First-principles data

hexagonal SrAgP [No. 187] was studied in r²SCAN, where its volume of the conventional unit cell (Z = 1) equals 70.87 Å³.